DFT results

monoclinic MgPbGe₂O₆ [C2/c]
functional: r2SCAN meta-GGA
unit cell volume: 511.2 Å³
number of formula units Z: 4

tetragonal Mg₂Au₄Y [I4/mmm]
functional: PET-OMAD-S (machine-learned potential)
cell volume (Z = 2): 263.0 Å³

orthorhombic Hf₄CN₃ [Pmmm]
functional: DFT-LDA
volume of the conventional unit cell (8 atoms): 90.97 Å³
volume per atom: 11.37 Å³

orthorhombic CdInMn [Pmmm]
functional: PET-OMat-S (machine-learned potential)
volume of the unit cell: 120.1 Å³
number of atoms in the cell: 6
volume per atom: 20.02 Å³

orthorhombic HfY₂O₅ [Cmcm]
functional: PET-OMat-S (machine-learned potential)
cell volume V: 501.5 Å³
number of atoms in the cell: 32

WRu2Ni [P4/mmm]
functional: AM05
cell volume (4 atoms): 51.92 Å³

monoclinic AlGa₃NP₃ [Cm]
functional: r2SCAN meta-GGA
volume of the conventional unit cell: 288.9 Å³
number of formula units Z: 2

cubic SiSn [F4̄3m]
functional: DFT-LDA
conventional cell volume: 207.0 Å³
number of formula units Z: 4